Simulation summary

* CsTi2Te3 in Cmcm: r2SCAN volume of the unit cell (24 atoms) 909.6 Å³
* CBr4N2S3 in Pna2_1: rVV10 unit cell volume 948.5 Å³, number of formula units Z 4
* K2Na2OCl2 in I4/mmm: r2SCAN unit cell volume 325.9 Å³, number of atoms in the cell 14
* K2PtC2 in P-3m1: PBE volume of the conventional unit cell (Z = 1) 122.9 Å³
* Mo4CoP in I422: HSE06 conventional cell volume (Z = 2) 163.0 Å³
* AgMnO2 in C2/m: MACE-MPA-0 (machine-learned potential) (remark: not the ground state) unit cell volume (8 atoms) 107.5 Å³
* Zr2Ag in I4/mmm: r2SCAN+rVV10 conventional cell volume (Z = 2) 126.3 Å³
* Gd2Mo2O7 in I41/a: r2SCAN+U volume of the unit cell (44 atoms) 559.2 Å³
* AlBN2 in P-4m2: PET-MAD-S 1.6 (machine-learned potential) conventional cell volume 32.14 Å³, number of atoms in the cell 4, volume per atom 8.036 Å³
* Cs2VF4 in I4/mmm: PET-OMat-S (machine-learned potential) volume of the conventional unit cell 283.3 Å³, number of formula units Z 2, volume per atom 20.24 Å³
* Hf4Nb4ZnIn in Cmmm: rev-vdW-DF2 unit cell volume 392.6 Å³, number of formula units Z 2, volume per atom 19.63 Å³
* W3MoS8 in Pmm2: PBE+D3(BJ) unit cell volume 208.6 Å³, number of atoms in the cell 12, volume per atom 17.38 Å³
* Hf2ZrSe6 in C2/m: PBE+D3(BJ) unit cell volume 436.6 Å³, number of atoms in the cell 18, volume per atom 24.26 Å³
* ordered Hf0.5Zr0.5Ni2B2 in Cmmm: HSE12s conventional cell volume (20 atoms) 201.8 Å³
* FeCoPd2Ni5 in Cm: PBEsol unit cell volume (18 atoms) 207.3 Å³
* Cs2Be3TeSe3 in Cc: HSEsol unit cell volume 913.3 Å³, number of formula units Z 4, volume per atom 25.37 Å³
* KCaPO4 in P2_1/c: PET-OMAD-S (machine-learned potential) unit cell volume 941.6 Å³, number of formula units Z 8
* InGa2AlSb4 in I-4: MACE-MPA-0 (machine-learned potential) unit-cell volume (16 atoms) 500.4 Å³
* rock-salt SnTe in Fm-3m: PET-OMat-S (machine-learned potential) volume of the unit cell (Z = 4) 262.7 Å³
* Pd4Cu2InGa in I4/mmm: r2SCAN unit cell volume 233.5 Å³, number of formula units Z 2
* MoHfCN in I-4m2: r2SCAN volume of the unit cell (Z = 4) 179.4 Å³
* Ga3V3N8 in P-6: MACE-MPA-0 (machine-learned potential) unit cell volume 186.8 Å³, number of formula units Z 1, volume per atom 13.34 Å³
* Sr2CaTi3O9 in P4/mmm: PBEsol unit cell volume 175.1 Å³, number of atoms in the cell 15, volume per atom 11.67 Å³
* fluorite-type AuGa2: OFR2 cell volume 223.8 Å³, number of atoms in the cell 12